[r2SCAN+rVV10] BaSb₂O₄ (C2/m): 1L electron affinity = 1.92 eV, monolayer thickness t (top to bottom atomic plane) = 6.27 angstrom, lattice strain on going from bulk to free-standing monolayer = 0.0 %, interlayer distance in the bulk crystal = 9.76 angstrom, shortest interatomic distance between layers = 3.75 angstrom
[r2SCAN+rVV10] CaBi₂F₁₂ (P1̄): 1L electron affinity = 7.26 eV, monolayer thickness t (top to bottom atomic plane) = 7.91 angstrom, interlayer distance in the bulk crystal = 8.41 angstrom, shortest interatomic distance between layers = 2.75 angstrom